Simulation summary

We ran SevenNet-l3i5 (machine-learned potential) on CsVSb in P4/nmm and found that its cell volume (6 atoms) is 238.5 Å³.
We ran DFT-r2SCAN on trigonal TaSi2C3 in P3m1, #156 and found that its cell volume (Z = 1) is 69.78 Å³.